hexagonal La<sub>2</sub>Ti<sub>4</sub>O<sub>11</sub> in P6<sub>3</sub>; G0W0 from r2SCAN; calculated direct–fundamental quasiparticle gap difference (G₀W₀, electron–hole interaction neglected) 0.11 eV